Computed values

Within PBEsol+U, BaSrCu2S2F2 (P4mm) is found to have a volume of the unit cell of 140.7 Å³, a number of formula units Z of 1 and a volume per atom of 17.58 Å³.

Within MACE-MPA-0 (machine-learned potential), Cu3 Mo1 O12 W3 Y1 (R-3, No. 148) is found to have a conventional cell volume (hexagonal axes) of 700.5 Å³ and a number of atoms in the cell of 60.

Within DFT (r2SCAN), B2 Co3 Gd1 (P6/mmm, No. 191) is found to have a conventional cell volume of 64.98 Å³ and a number of formula units Z of 1.

Within PET-OMat-S (machine-learned potential), Ag1 Pd2 Sn1 (P-6m2, No. 187) is found to have a conventional cell volume of 79.89 Å³ and a number of atoms in the cell of 4.

Within r2SCANh, Be1 Cd1 Ge2 P4 (I-4, No. 82) is found to have a volume of the unit cell of 316.5 Å³ and a number of atoms in the cell of 16.

Within DFT (r2SCAN), P2 S6 Ti1 (Fdd2, No. 43) is found to have a unit cell volume of 1879 Å³ and a number of formula units Z of 8.

Within DFT (LDA), Ga1 Ni1 Pd1 Ti1 (F-43m, No. 216) is found to have a unit cell volume of 211.2 Å³ and a number of atoms in the cell of 16.

C22H32S4 (P-1) was studied in rVV10, where its volume of the unit cell equals 508.2 Å³ and its number of atoms in the cell equals 58.

Within r2SCAN+rVV10, K1 Lu2 Te6 (P4mm, No. 99) is found to have a cell volume of 276.9 Å³ and a number of formula units Z of 1.

topaz-OH (Al2SiO4(OH)2) (Pnma, No. 62) was studied in hybrid DFT (HSE06), where its unit cell volume equals 356.8 Å³, its number of atoms in the cell equals 44 and its volume per atom equals 8.110 Å³.

Nb1 Si4 Ti4 V1 (P4/m, No. 83) was studied in WC, where its cell volume equals 147.6 Å³ and its number of formula units Z equals 1.

Co2Si (Fm-3m) was studied in PET-OMat-S (machine-learned potential), where its volume of the conventional unit cell equals 147.0 Å³, its number of formula units Z equals 4 and its volume per atom equals 12.25 Å³.

O6 Sr2 Ti1 Zr1 (Pmm2, No. 25) was studied in rigid-ion Morse (force field) (remark: doubtful), where its volume of the conventional unit cell equals 133.2 Å³, its number of formula units Z equals 1 and its volume per atom equals 13.32 Å³.

AgAlSe2 (Amm2) was studied in DFT-PBEsol (remark: doubtful: it relaxed to a cell whose proportions differ from the given one's by over 8%), where its conventional cell volume equals 787.1 Å³, its number of formula units Z equals 8 and its volume per atom equals 24.60 Å³.

Fe2 Ge1 Hf1 (Fm-3m, No. 225) was studied in r2SCAN+rVV10, where its unit cell volume (Z = 4) equals 207.0 Å³ and its volume per atom equals 12.94 Å³.

Within DFT-PBEsol, As1 Cs1 H2 (C2, No. 5) is found to have a unit-cell volume of 177.1 Å³ and a number of atoms in the cell of 8.